Calculated properties

| compound | space group | functional | result |
|---|---|---|---|
| Cs3Zn3BiP2 | Cmcm | LAK | unit cell volume (Z = 4) 1193 Å³ |
| TbFeO3 | Pnma | PBE0 | unit cell volume 225.6 Å³; number of formula units Z 4; volume per atom 11.28 Å³ |
| C8H2O4Br4 | C2/m | r2SCAN+rVV10 | unit cell volume 585.0 Å³; number of formula units Z 2 |
| Cu2ZnVS4 | I-4 | r2SCAN | unit cell volume (16 atoms) 295.0 Å³; volume per atom 18.44 Å³ |
| rock-salt LaSb | Fm-3m | PBEsol | unit cell volume 268.6 Å³; number of atoms in the cell 8; volume per atom 33.58 Å³ |
| Rb2Y2SnS6 | C2/m | r2SCAN+rVV10 | unit cell volume 621.3 Å³; number of formula units Z 2 |
| Pa2Pd2Bi | P4/mbm | r2SCAN+rVV10 | unit cell volume 224.7 Å³; number of atoms in the cell 10; volume per atom 22.47 Å³ |
| PtNi2Si3 | P4/mmm | HSE06 | unit cell volume 72.20 Å³; number of formula units Z 1; volume per atom 12.03 Å³ |
| BaLiTeF | P4/nmm | LDA | unit cell volume (8 atoms) 182.9 Å³; volume per atom 22.86 Å³ |
| LiCoO2 | C2/m | r2SCAN | unit cell volume (40 atoms) 317.6 Å³ |
| Cu2HgSnS2Te2 | C2 | PET-OMat-S (machine-learned potential) | unit cell volume 418.8 Å³; number of formula units Z 2 |
| Ca5Bi6NiO12Cl6 | Pm | r2SCAN+rVV10 | unit cell volume 573.0 Å³; number of atoms in the cell 30 |
| CdHgZn5Te7 | R3m | PBEsol | unit cell volume (hexagonal axes, Z = 3) 1246 Å³; volume per atom 29.67 Å³ |
| La3PdNi2 | P4/mmm | PBEsol | unit cell volume (Z = 1) 131.2 Å³ |
| rock-salt PbSe | Fm-3m | vdW-DF3-opt2 | unit cell volume 232.9 Å³; number of formula units Z 4; volume per atom 29.11 Å³ |
| LiTiRhPb | F-43m | HSE06 | unit cell volume (Z = 4) 252.7 Å³ |
| PbZnTe2 | P-4m2 | LDA | unit cell volume 139.3 Å³; number of atoms in the cell 4 |
| CdS | I4/m | PET-OMat-S (machine-learned potential) | unit cell volume 499.4 Å³; number of atoms in the cell 16; volume per atom 31.21 Å³ |
| KAgBr4 | P21/c | r2SCAN+rVV10 | unit cell volume 368.0 Å³; number of formula units Z 2 |
| LiPaO3 | I41/amd | PBE | unit cell volume 602.8 Å³; number of formula units Z 8; volume per atom 15.07 Å³ |
| Fe2Si | P-3m1 | PBE | unit cell volume (6 atoms) 65.28 Å³ |
| K3SmAs2S8 | C2/c | r2SCAN0 | unit cell volume 1572 Å³; number of formula units Z 4 |
| SnZn3S2Se2 | Cmm2 | MACE-MPA-0 (machine-learned potential) | unit cell volume 386.2 Å³; number of formula units Z 2; volume per atom 24.14 Å³ |
| W3Se5Te | Cm | HSE06+D3 | unit cell volume 381.7 Å³; number of atoms in the cell 18 |